First-principles data

With GGA-PBEsol, we obtain for Fe (space group Fm-3m) (remark: doubtful) a cell volume of 39.98 Å³ and a number of atoms in the cell of 4.
Calculations on HgCdSe₂ (space group P4̄m2) with RPBE yield a unit cell volume (4 atoms) of 126.0 Å³.